DFT results

PET-MAD-S 1.6 (machine-learned potential) run on silver in #225 finished: volume of the unit cell (4 atoms) = 69.85 Å³
DFT (LDA) run on C15H10O2 in #2 finished: cell volume = 464.1 Å³, number of atoms in the cell = 54
PBEsol+D3(BJ) run on Bi4AsO4I in #12 finished: unit cell volume = 384.1 Å³, number of atoms in the cell = 20
DFT-PBEsol run on Nb3W3Ge2Si in #189 finished: unit cell volume = 139.8 Å³, number of atoms in the cell = 9
DFT-r2SCAN run on Zn2SiO4 in I-42d finished: unit cell volume (Z = 4) = 316.7 Å³, volume per atom = 11.31 Å³
PET-MAD-S 1.6 (machine-learned potential) run on Al4AsPSb2 in #6 finished: unit cell volume = 202.7 Å³, number of atoms in the cell = 8
PET-OMAD-S (machine-learned potential) run on TiTaSiGe in #47 finished: unit cell volume (Z = 2) = 123.5 Å³
DFT-r2SCAN run on γ-bismuth tungstate finished: cell volume V (36 atoms) = 499.3 Å³
SevenNet-l3i5 (machine-learned potential) run on WIrCoCu in #216 finished: unit cell volume (16 atoms) = 216.7 Å³, volume per atom = 13.54 Å³
PET-OMat-S (machine-learned potential) run on CuAuHgSiSe4 in #82 finished: unit cell volume = 395.6 Å³, number of atoms in the cell = 16
DFT-PBEsol run on Ga2Sc3InN6 in P1 (remark: doubtful: it relaxed to a cell whose proportions differ from the given one's by over 8%) finished: cell volume V (Z = 1) = 161.2 Å³
PBE+D3(BJ) run on Al8Te2Se5S in #6 finished: cell volume V = 412.8 Å³, number of formula units Z = 1